Simulation summary

SrSnTeO6 (P312), Te vacancy by hybrid DFT (HSE06) => (−3/−4) level relative to the valence band maximum 4.56 eV, (−3/−4) level's depth below the conduction band minimum 0.03 eV
SrAgZnSi2 (I-4m2) by DFT (r2SCAN) => electron occupation of the 4d subshell per silver atom 9.8, occupied Ag 4d band center relative to the Fermi level -5.56 eV, electron occupation of the 3d subshell per zinc atom 10, occupied Zn 3d band center relative to the Fermi level -7.69 eV, electron occupation of the 3p subshell per silicon atom 3.7, occupied Si 3p band center relative to the Fermi level -3.01 eV
Pb3TeO6 (R-3) by DFT (r2SCAN) => average Bader volume per Pb atom 23.5 Å^3, average Bader volume per Te atom 8.8 Å^3, average Bader volume per O atom 15.1 Å^3
BaSn3O4 (P-62c), (21-30) surface, ending in Sn (out of Sn2O2) over Sn, 2 O, Sn (out of BaSnO), 2 O, 2 Sn (out of Sn2O2), Sn and BaO, from the bulk band edges by hybrid DFT (HSE06) => valence band maximum below the vacuum level 5.25 eV
Gd6Ni2Sn (Immm) by DFT (r2SCAN) => ⟨q_Bader⟩(Gd) 0.90 e, ⟨q_Bader⟩(Ni) -1.69 e, ⟨q_Bader⟩(Sn) -1.99 e
cubic Ar (100)/hexagonal InN (10-10) by r2SCAN+rVV10 => W_sep 0.180 J/m^2, minimum atom–atom distance between film and substrate 3.59 angstrom, interface dipole potential step ΔV -0.331 eV
Dy2O3 (R-3c) by DFT (r2SCAN) => electron effective mass for density of states calculations 0.47 m0, 300 K effective density of conduction-band states NC 8.2e+18 cm^-3, energy offset of the second conduction band from the first 1.52 eV
B2 CsBr by r2SCAN+rVV10 => largest phonon frequency in the Brillouin zone 116 cm-1, highest zone-centre LO frequency 116 cm-1, first moment of the normalized phonon density of states 66 cm-1, Debye characteristic temperature from the first moment of the phonon spectrum 126 K, widest gap in the phonon density of states 0 cm-1, ZPE 12.3 meV atom⁻¹ [expt.: zone-centre LO phonon = 112 cm⁻¹ (infrared reflectivity oscillator fit), Debye temperature = 149.5 K (CsCl structure, from elastic constants, near 0 K)]
MgNi2TeO6 (P21/c), at 300 K by r2SCAN+U => cutoff frequency for 50% of the phonon heat transport in 100 nm grains 74 cm-1, cutoff frequency for 90% of the phonon heat transport in 100 nm grains 335 cm-1
La2Rh4Sn3As (P-4m2) by DFT (r2SCAN) => worst-axis resistivity scaling figure of merit ρ0 × λ 45.4 ×10⁻¹⁶ Ω m²
MgBeZn2Te4 (R3m), under biaxial strain of -2.4% in the (10-10) plane, other dimensions fixed by hybrid DFT (HSE06) => calculated Eg^dir 2.745 eV, E(ε) − E(0) 12.21 meV atom⁻¹, mean biaxial stress (tension positive) -3.018 GPa
Au3NbTe4 (P-43m), Te vacancy by r2SCAN+rVV10 with HSE06 band edges => emission bandwidth at 300 K for hole capture by a center of charge -1 0.17 eV
Ca5InGa2 (I4/mcm) by DFT (r2SCAN) => imaginary part of the interband dielectric function at 3 eV 3.4, imaginary part of the interband dielectric function at 5 eV 6.3
K2GeF2Cl4 (I4/mmm) by DD-RSH-CAM => calculated band gap 7.16 eV
La6Co2Pd (P-31m), (11-20) surface plane, 10.4 Å thick by PET-OMat-S (machine-learned potential) => surface energy per unit area 0.65 J/m^2
NiRh2PtAl4 (R-3m) by DFT (r2SCAN) => DOS(EF) 0.59 per eV per atom
Ba2MnPt3Sn4 (P-4m2) by DFT (r2SCAN) => Pt–Sn nearest-neighbor distance 2.72 angstrom, Mn–Sn nearest-neighbor distance 2.76 angstrom, Ba–Sn nearest-neighbor distance 3.59 angstrom
hexagonal close-packed Ru, uniaxial strain ∥ [1-100]: -2% by PET-MAD-S 1.6 (machine-learned potential) => lowest zone-centre optic mode frequency (negative when imaginary) 190.7 cm-1
LiPtBr4 (P21/c) by r2SCAN+rVV10 shifted to the HSE06 gap => calculated absorption threshold measured from the band-gap energy 0.04 eV, energy at which direct absorption first reaches 10 per micrometre 1.77 eV, α_dir(589 nm) 0.21 per μm, theoretical maximum power conversion efficiency of a 0.5 μm thick solar cell from direct absorption 24.6 %
B7N4P3 (I-4m2), uniaxial strain ∥ [100]: +3% by GFN1-xTB (tight binding) => calculated Eg^dir 2.809 eV
NiPt2Ag (R3m) by DFT (r2SCAN) => m(Ni) 1.11 μB
CaPbMgCl6 (P-31c) by r2SCAN+rVV10 shifted to the HSE06 gap => energy at which direct absorption first reaches 1 per micrometre 5.29 eV, calculated absorption threshold measured from the band-gap energy 0.07 eV, energy at which direct absorption first reaches 10 per micrometre 5.52 eV, α_dir(589 nm) 0.00 per μm, theoretical maximum power conversion efficiency of a 0.5 μm thick solar cell from direct absorption 0.0 %
Cs4AtBr3 (Cmmm) by hybrid DFT (HSE06) => calculated lowest direct bandgap 4.59 eV, calculated band gap including spin-orbit coupling 3.86 eV, calculated minimum direct band gap with spin-orbit coupling 3.86 eV
RhAs2 (Pnnm) by DFT (r2SCAN) => electron occupation of the 4d subshell per rhodium atom 8.2, occupied Rh 4d band center relative to the Fermi level -3.06 eV, electron occupation of the 4s subshell per arsenic atom 1.7, occupied As 4s band center relative to the Fermi level -11.22 eV, electron occupation of the 4p subshell per arsenic atom 3.3, occupied As 4p band center relative to the Fermi level -3.63 eV
TlUO3Cl (P21/m) by r2SCAN+rVV10 => average Bader volume per Tl atom 29.5 Å^3, average Bader volume per U atom 15.1 Å^3, average Bader volume per O atom 15.4 Å^3, average Bader volume per Cl atom 29.4 Å^3
Nb2VO5 (P21/c) by r2SCAN+U => site magnetic moment (max.) 1.85 μB, abs(P(EF)) 0.00 %, energy change from FM to the most stable non-FM ordering -105.4 meV per magnetic atom
Dy2Ru3Ga9 (Cmcm) by DFT (r2SCAN) => PDOS(EF) of dysprosium 5d orbitals per eV per atom of Dy 0.64, PDOS(EF) of ruthenium 4d orbitals per eV per atom of Ru 0.72, PDOS(EF) of gallium 4s orbitals per eV per atom of Ga 0.023, PDOS(EF) of gallium 4p orbitals per eV per atom of Ga 0.23
Ca2Rh3P (R-3m) by r2SCAN+D3(BJ) => V/N 16.4 Å³ per atom
ScTiW4 (F-43m) by PET-OMAD-S (machine-learned potential) => lowest zone-centre optic mode frequency (negative when imaginary) 138.9 cm-1
KNa4Cl5 (R-3m) by hybrid DFT (HSE06) => calculated lowest direct bandgap 6.45 eV, calculated band gap including spin-orbit coupling 6.42 eV
ZnGa12O19 (R-3) by hybrid DFT (HSE06) => calculated lowest direct bandgap 4.08 eV, calculated band gap including spin-orbit coupling 3.96 eV
BaSrCa2O2S2 (P3m1) by hybrid DFT (HSE06) => V/N 24.6 Å³ per atom